Calculated properties

Crystal; Symmetry; System; Functional; Solution energy of Se on the N site [eV]; N-site substitutional solution enthalpy of Se at solute saturation [eV]; ΔV per Se-for-N substitution [Å³]
ditungsten trinitride (W2N3); Cm, no. 8; dilute Se solute; r²SCAN; 1.69; 2.57; 8.4